Calculated properties

Within PBEsol+DMFT, Ni2Hf3Si3Ge (Cm) is found to have a linear specific heat coefficient γ of 6.606 mJ/(mol K²).
Ga2Zn2Ag5 (P-1) was studied in r2SCAN meta-GGA, where its energy above the convex hull equals 56 meV atom⁻¹, its cohesive energy (E_coh) equals 2.53 eV per atom, its N(EF) equals 0.28 per eV per atom, its bare Sommerfeld coefficient equals 5.85 mJ/(mol K²) and its ρ_calc equals 9.12 g/cm³.
Within r2SCAN+rVV10, PuBi (Fm-3m) is found to have an energy above the convex hull of 0.0 meV atom⁻¹, a cohesive energy (E_coh) of 3.84 eV per atom, a N(EF) of 0.50 per eV per atom, a bare Sommerfeld coefficient of 2.36 mJ/(mol K²), a ρ_calc of 11.21 g/cm³ and a heat of formation with spin-orbit effects included of -0.686 eV per atom. In experiments on it, the density is 11.62 g/cm³ (fcc) and the formation enthalpy is -117 kJ/mol (298 K).
PtTiTaSe6 (Cm) (at p = 2 GPa) was studied in PBEsol+DMFT, where its linear specific heat coefficient γ equals 12.132 mJ/(mol K²).
Pd2ZrIn (P4/mmm) was studied in PBEsol+DMFT, where its linear specific heat coefficient γ equals 5.908 mJ/(mol K²).
Al2Ga2GeO8 (C2/m) was studied in r2SCAN meta-GGA, where its CV,m at 50 K equals 16 J/(mol K), its CV,m at 100 K equals 68 J/(mol K), its CV,m at 200 K equals 162 J/(mol K), its CV,m at 298 K equals 221 J/(mol K), its CV,m at 600 K equals 290 J/(mol K) and its CV,m at 1000 K equals 311 J/(mol K).
Within PBEsol+DMFT, Al2Fe3Mn (Cmmm) (at p = 4 GPa) is found to have a linear specific heat coefficient γ of 69.84 mJ/(mol K²).
Within PBEsol+DMFT, NiVBaSb2 (I-4m2) is found to have a linear specific heat coefficient γ of 64.55 mJ/(mol K²).